Simulation summary

tetragonal CdGaBO4 in I-4
functional: r²SCAN
total spin moment: 0.00 μB/formula unit